DFT results

With r²SCAN+rVV10, we obtain for ScN(100) with a HoAs(100) overlayer a d_min (film–substrate) of 2.39 Å and an interfacial dipole of 0.551 eV.

Calculations on BaMg2Sb2(10-11) with a W2C(101) overlayer with r²SCAN+rVV10 yield a d_min (film–substrate) of 2.18 Å and an interfacial dipole of 1.51 eV.

Calculations on P63/mmc Hf(0001) on P63mc BeO(10-10), fit 3 with r²SCAN+rVV10 yield a d_min (film–substrate) of 2.30 Å and an interfacial dipole of 1.18 eV.

Calculations on RbI(110) with an Au(110) overlayer, lattice match 4 with r²SCAN+rVV10 yield a d_min (film–substrate) of 2.94 Å and an interfacial dipole of 1.49 eV.

With r²SCAN+rVV10, we obtain for I4/mmm KrF2(112) on I4mm Pb2ZrTiO6(100) [perovskite (110)] a d_min (film–substrate) of 1.97 Å.

With r²SCAN+rVV10, we obtain for In2Si2O7(110) with an AgLaOS(001) overlayer a d_min (film–substrate) of 2.22 Å and an interfacial dipole of -0.78 eV.

Calculations on Ba2ZnO3(001) with a MoN(10-10) overlayer with r²SCAN+rVV10 yield a d_min (film–substrate) of 2.17 Å.

Calculations on P-6m2 TaN(10-10) on Pnma Mg2SiO4(100) with r²SCAN+rVV10 yield a d_min (film–substrate) of 2.03 Å and an interfacial dipole of 1.24 eV.

Calculations on SrTl(110) with a NbP(001) overlayer with r²SCAN+rVV10 yield a d_min (film–substrate) of 2.92 Å.

Calculations on Sr2Ge(001) with a NbAs(103) overlayer with r²SCAN+rVV10 yield a d_min (film–substrate) of 2.51 Å and an interfacial dipole of 2.51 eV.

With r²SCAN+rVV10, we obtain for Fm-3m Al(100) on Fm-3m CoO(100) a d_min (film–substrate) of 1.82 Å and an interfacial dipole of 0.553 eV.

With r²SCAN+rVV10, we obtain for Fd-3m MgAl2O4(100) on Fd-3m C(100) a d_min (film–substrate) of 1.40 Å.

Calculations on SnSb2Te4(0001) with a PdAs2(111) overlayer with r²SCAN+rVV10 yield a d_min (film–substrate) of 2.67 Å and an interfacial dipole of 0.17 eV.

Calculations on Sr3Sn2O7(100) with a TiGa3(001) overlayer with r²SCAN+rVV10 yield a d_min (film–substrate) of 1.74 Å and an interfacial dipole of 2.37 eV.

With r²SCAN+rVV10, we obtain for Ti3Se4(10-10) with a ZrN(100) overlayer a d_min (film–substrate) of 2.00 Å and a Φ(ZrN) − Φ(Ti3Se4) of -1.44 eV.

Calculations on rhombohedral Al2O3(01-12) with a TaO2(100) overlayer, lattice match 2 with r²SCAN+rVV10 yield a d_min (film–substrate) of 1.74 Å and an interfacial dipole of 1.17 eV.

Calculations on P63/mmc NbSe2(0001) on F-43m InP(110) with r²SCAN+rVV10 yield a d_min (film–substrate) of 2.40 Å and an interfacial dipole of 0.79 eV.

With r²SCAN+rVV10, we obtain for Imm2 Cu2GeTe3(010) on Fm-3m MgSe(100) a d_min (film–substrate) of 2.54 Å and an interfacial dipole of 0.324 eV.

With r²SCAN+rVV10, we obtain for P63/mmc Er(10-11) on I-42d AgGaSe2(101) a d_min (film–substrate) of 2.67 Å and an interfacial dipole of -1.10 eV.

With r²SCAN+rVV10, we obtain for SrTiO3(100) with a PdTe(10-10) overlayer a d_min (film–substrate) of 3.30 Å.

Calculations on Ba3P2O8(0001) with a SrTl(111) overlayer with r²SCAN+rVV10 yield a d_min (film–substrate) of 2.86 Å and an interfacial dipole of 2.52 eV.

Calculations on P4/nmm ZrSiSe(001) on I-42m Cu2CdSnTe4(103) with r²SCAN+rVV10 yield a d_min (film–substrate) of 2.41 Å and an interfacial dipole of 0.13 eV.

Calculations on Cu2CdSiSe4(110) with a Nb3Si2(100) overlayer with r²SCAN+rVV10 yield a d_min (film–substrate) of 2.25 Å and an interfacial dipole of -0.971 eV.

With r²SCAN+rVV10, we obtain for F-43m GaP(110) on Fd-3m C(110), fit 2 a d_min (film–substrate) of 1.84 Å.

Calculations on MnSe(100) with a cubic C(100) overlayer with r²SCAN+rVV10 yield a d_min (film–substrate) of 1.99 Å.

Calculations on cubic CdSe(100) with an InAs(100) overlayer, lattice match 3 with r²SCAN+rVV10 yield a closest approach of atoms across the junction of 2.59 Å.

With r²SCAN+rVV10, we obtain for Fm-3m Rh(100) on I-43m Ca4Al6O13(100) a d_min (film–substrate) of 2.07 Å and an interfacial dipole of 1.24 eV.

With r²SCAN+rVV10, we obtain for Bi2MoO6(100) with a SrHg(110) overlayer a d_min (film–substrate) of 2.40 Å and an interfacial dipole of -1.87 eV.

Calculations on rhombohedral Al2O3(01-12) with a FeNi3(100) overlayer, lattice match 2 with r²SCAN+rVV10 yield a d_min (film–substrate) of 1.98 Å and an interfacial dipole of 1.07 eV.

Calculations on rhombohedral LaAlO3(01-12) with a Zr5Ge3(10-10) overlayer with r²SCAN+rVV10 yield a d_min (film–substrate) of 2.03 Å.

Calculations on ZnGa2Te4(100) with a SrHg(100) overlayer with r²SCAN+rVV10 yield a d_min (film–substrate) of 3.07 Å and an interfacial dipole of -1.90 eV.

With r²SCAN+rVV10, we obtain for P42/mnm RuO2(100) on F-43m BP(110) a d_min (film–substrate) of 1.42 Å and an interfacial dipole of 0.19 eV.